| Compound | Symmetry | Method | Result |
|---|---|---|---|
| trigonal ZrMg | P3̄m1, No. 164 | EAM (force field) | unit cell volume (4 atoms) 89.61 Å³ |
| Ag2Se3 | R-3m | HSE06+D3(BJ) | unit cell volume (hexagonal axes) 293.1 Å³; number of atoms in the cell 15 |